orthorhombic F2IKO2 (Pca21, orthorhombic) by DFT-r2SCAN → non-polar reference's energy above the crystal 203 meV/atom
orthorhombic CdCu2GeSe4 by DFT-r2SCAN → non-polar reference's energy above the crystal 209 meV/atom
orthorhombic S3SrTe (Pna21, orthorhombic) by r2SCAN+rVV10 → non-polar reference's energy above the crystal 70.9 meV/atom